tetragonal GaZnAu4Ce in I-4m2
functional: PBEsol+SOC
total spin moment per formula unit: 0.39 μB

MnIr$_{2}$Si in Fm-3m
functional: OFR2
total spin moment per formula unit: 5.00 μB

YTaC2 in Pnma
functional: r2SCAN meta-GGA
total spin moment per formula unit: 0.00 μB

Sr$_{3}$Hg$_{2}$In$_{9}$ in Immm
functional: r2SCAN meta-GGA
total spin moment per formula unit: 0.00 μB

orthorhombic TlFeO4C in Pca21
functional: HSE06 hybrid DFT
total spin moment per formula unit: 0.00 μB

CdLa$_{2}$MnO$_{6}$ in R-3
functional: DD-RSH-CAM
remark: another spin order may be lower
total spin moment per formula unit: 3.0 μB

SrLa$_{2}$WO$_{7}$ in P2$_{1}$/c
functional: HSE06 hybrid DFT
total spin moment per formula unit: 0.00 μB

Fe$_{2}$Pd$_{3}$Au in P4/mmm
functional: DFT (PBEsol)
total spin moment per formula unit: 6.82 μB

SrGdMnGeO$_{6}$ in P2$_{1}$
functional: r2SCAN+U
total spin moment per formula unit: 3.0 μB

V$_{3}$OF$_{11}$ in P1
functional: r2SCAN+U+rVV10
total spin moment per formula unit: 0.00 μB

Ba$_{8}$Sb$_{4}$H$_{2}$O in I4/mmm
functional: r2SCAN+rVV10
total spin moment per formula unit: 0.00 μB

NaMnGe$_{2}$O$_{6}$ in C2/c
functional: r2SCAN+U
total spin moment per formula unit: 4.0 μB

BaVO3 in P1
functional: r2SCAN+U
total spin moment per formula unit: 0.00 μB

Tl$_{2}$CrNbCl$_{6}$ in C2/m
functional: r2SCAN meta-GGA
total spin moment per formula unit: 0.00 μB

La$_{3}$Os in Cmcm
functional: r2SCAN meta-GGA
total spin moment per formula unit: 0.00 μB

Tl2CaSe2 in Ibam
functional: rev-vdW-DF2
total spin moment per formula unit: 0.00 μB

L12 Fe$_{3}$Pt in Pm-3m
functional: r2SCAN meta-GGA
total spin moment per formula unit: 9.44 μB

Mo$_{6}$RuAs in Pm-3
functional: r2SCAN meta-GGA
total spin moment per formula unit: 0.00 μB

GeSiS$_{4}$ in I-4
functional: r2SCAN+rVV10
total spin moment per formula unit: 0.00 μB

LaNi$_{2}$S$_{4}$ in I4$_{1}$/a
functional: vdW-DF
remark: another spin order may be lower
total spin moment per formula unit: 0.94 μB

Ru$_{4}$Fe$_{2}$AlB$_{2}$ in P4/mmm
functional: DFT (PBE)
total spin moment per formula unit: 0.00 μB

Th3RhIr2P3 in P-3m1
functional: r2SCAN meta-GGA
total spin moment per formula unit: 0.00 μB

MgCoO3 in R-3
functional: vdW-DF
remark: other calculations of this phase find no net moment
total spin moment per formula unit: 1.0 μB

Rb$_{2}$CdSiO$_{4}$ in I-4
functional: r2SCAN meta-GGA
total spin moment per formula unit: 0.00 μB